When the Ta₂AlC(0001)/rhombohedral BaTiO₃(11-20) interface is calculated with r2SCAN+rVV10 (remark: this method failed a lab check: work of separation), the W_sep is 2.08 J m⁻².
When the Te(10-10)/VFeSb(100) interface is calculated with r2SCAN+rVV10, the W_sep is 1.95 J m⁻², the shortest nearest-neighbour distance across the interface is 2.57 angstrom and the interface dipole Δ is 0.90 eV.
We ran r2SCAN+rVV10 on Fdd2 TiP2S6(100) on Pnma CaSnO3(010) and found that its W_sep is 0.21 J m⁻², its shortest nearest-neighbour distance across the interface is 2.62 angstrom and its interface dipole Δ is -0.17 eV.
When the CsAu(110)/Y₃GaO₆(110) interface is calculated with r2SCAN+rVV10, the W_sep is 0.876 J m⁻², the shortest nearest-neighbour distance across the interface is 2.82 angstrom and the interface dipole Δ is -0.674 eV.
We ran r2SCAN+rVV10 on the SnO₂(100)/AgBr(110) interface and found that its W_sep is 0.83 J m⁻², its shortest nearest-neighbour distance across the interface is 2.27 angstrom and its interface dipole Δ is 0.63 eV.
We ran r2SCAN+rVV10 on the GeF₂(100)/NaMgF₃(010) interface and found that its W_sep is 0.369 J m⁻², its shortest nearest-neighbour distance across the interface is 1.99 angstrom and its interface dipole Δ is 0.178 eV.
We ran r2SCAN+rVV10 on the CaCl₂(100)/Sb₂TeSe₂(0001) interface and found that its W_sep is 0.13 J m⁻² and its shortest nearest-neighbour distance across the interface is 3.55 angstrom.
When the V₂AlC(0001)/InF₃(01-12) interface, fit 2 is calculated with r2SCAN+rVV10 (remark: this method failed a lab check: work of separation), the W_sep is 2.33 J m⁻².
We ran r2SCAN+rVV10 on Fm-3m TaN(100) on P-3m1 Mg3Sb2(0001), fit 2 (remark: this method failed a lab check: work of separation) and found that its W_sep is 1.25 J m⁻².
We ran r2SCAN+rVV10 on an Ir(111)/lithium niobate-structured LiTaO₃(10−10) stack (remark: this method failed a lab check: a work of adhesion's change between two substrates) and found that its W_sep is 1.34 J m⁻², its effective work of adhesion min(W_sep, 2γ_metal) is 1.34 J m⁻² and its wetting angle θ is 123 degrees.
We ran r2SCAN+rVV10 on a Sn(100)/orthorhombic perovskite-structured NaTaO₃(120) stack (remark: this method failed a lab check: a work of adhesion's change between two substrates) and found that its W_sep is 0.40 J m⁻², its effective work of adhesion min(W_sep, 2γ_metal) is 0.40 J m⁻² and its wetting angle θ is 109 degrees.
We ran r2SCAN+rVV10 on the Mo₅Si₃(100)/TiC(100) interface and found that its W_sep is 3.11 J m⁻², its shortest nearest-neighbour distance across the interface is 2.12 angstrom and its Φ(film) − Φ(substrate) is -0.330 eV.
When a Cu(111)/orthorhombic perovskite-structured LaScO₃(100) stack is calculated with r2SCAN+rVV10 (remark: this method failed a lab check: a work of adhesion's change between two substrates), the W_sep is 1.19 J m⁻², the effective work of adhesion min(W_sep, 2γ_metal) is 1.19 J m⁻² and the wetting angle θ is 111 degrees.
When I41/amd Sn(100) on Cmcm NiB(110), fit 4 is calculated with r2SCAN+rVV10, the W_sep is 1.97 J m⁻², the shortest nearest-neighbour distance across the interface is 2.51 angstrom and the Φ(film) − Φ(substrate) is -0.802 eV.
We ran r2SCAN+rVV10 on the Cu₂SiS₃(010)/UN₂(110) interface and found that its W_sep is 2.10 J m⁻², its shortest nearest-neighbour distance across the interface is 1.74 angstrom and its interface dipole Δ is 1.92 eV.
When the CuPN₂(100)/Ga₄GeO₈(20-1) interface is calculated with r2SCAN+rVV10, the W_sep is 0.252 J m⁻², the shortest nearest-neighbour distance across the interface is 1.94 angstrom and the interface dipole Δ is -0.298 eV.